Calculated properties

[DFT (r2SCAN)] BaCu5Ga7 [Imm2]: absorption of a small sphere in water (400 to 700 nm) = 11 μm²/μm³, absorption of a small sphere in water (700 to 1350 nm) = 3.0 μm²/μm³
[DFT (r2SCAN)] Ti5AlSn3 [P63/mcm, #193]: electrons per atom (filled shells, Ti 3d) = 3.0, band centre from the Fermi level (filled shells, Ti 3d) = -1.46 eV, electrons per atom (filled shells, Al 3p) = 2.3, band centre from the Fermi level (filled shells, Al 3p) = -3.24 eV, electrons per atom (filled shells, Sn 5s) = 1.4, band centre from the Fermi level (filled shells, Sn 5s) = -7.94 eV
[DFT (r2SCAN)] Sr4PdPt2 [Cm, #8]: resistivity times mean free path along worst axis = 80.2 ×10⁻¹⁶ Ω m²
[hybrid DFT (HSE06)] α-quartz SiO2 [P3221, #154], vacancy–vacancy defect pair (VO–VO) (remark: v_O–v_O(+4) may not be converged; v_O–v_O(+2) may not be converged): transition level above valence band (+4/+2) = 2.29 eV, transition level below conduction band (+4/+2) = 5.49 eV
[DFT (r2SCAN)] Ti5Ir4 [P-3m1, #164]: volume = 15.0 Å³/atom
[DFT (r2SCAN)] LiVSeS [P63mc]: mean Bader charge (Li) = 0.89 e, mean Bader charge (V) = 1.39 e, mean Bader charge (Se) = -1.04 e, mean Bader charge (S) = -1.23 e
[PBEsol+DMFT] YCo [P63/mmc, #194]: largest lasting moment of a d shell in the paramagnet = 0.464 μB, largest instantaneous moment of a d shell = 1.472 μB, mass enhancement of the quasiparticles = 1.825
[r2SCAN + spin-orbit coupling] Tl2CdGeTe4 [I-42m, #121], p-type conduction (remark: The undoped crystal's own electrons and holes change the coefficient by 10 μV/K or more up to 10¹⁹ per cm³ at 600 K and up to 10¹⁹ at 900 K, and the second set's often at heavier doping and lower temperature too. Those values, of which some even have their sign reversed, hang on the gap, and on giving electrons and holes the same relaxation time. r2SCAN usually makes a gap too narrow. HSE06 gives these bands a gap of 0.59 eV): highest power factor over relaxation time (with a coefficient of at least 100 microvolt per K, 300 K) = 3.8 ×10¹⁰ W/(m K² s), highest power factor over relaxation time (with a coefficient of at least 100 microvolt per K, 600 K) = 9.0 ×10¹⁰ W/(m K² s), highest power factor over relaxation time (with a coefficient of at least 100 microvolt per K, 900 K) = 18 ×10¹⁰ W/(m K² s)
[r2SCAN+U] Cs2AgFe3F12 [P-1]: mean electron effective mass = 9.30 m_e
[LAK] ordered NbAs0.25P0.75 [Pmm2, #25], (001) plane strained biaxially by -1.5%: density of states within about 0.2 eV of the Fermi level = 0.128 states/eV per atom
[DFT (r2SCAN)] HoBi2O4Br [P4/mmm, #123]: electron mass (in the ab plane) = 0.22 m_e, electron mass (along c) = 0.47 m_e
[DFT (r2SCAN)] SrLaGaGe [Amm2, #38]: bulk modulus = 48 GPa
[DFT (r2SCAN)] La3Pd5Ge [Imma, #74]: mean interband ε2 from 800 to 2500 nm = 36
[DFT (PBEsol)] V2NbFe [P4/mmm, #123]: lowest optical phonon at the zone centre (negative if imaginary) = 146.7 cm⁻¹
[r2SCAN+rVV10] Tl2Au2P2Se6 (010) surface [C2/m, #12], terminated by 2 Se (out of AuSe2) over Au (out of AuSe2) and Tl2P2Se2: tensile surface stress averaged over directions = 0.1 N/m
[DFT (r2SCAN)] V2Ni3Ga [Cmmm]: interband ε2 (0.5 eV) = 42, interband ε2 (0.75 eV) = 39, interband ε2 (1 eV) = 36, interband ε2 (1.25 eV) = 29, interband ε2 (1.5 eV) = 27, interband ε2 (2 eV) = 26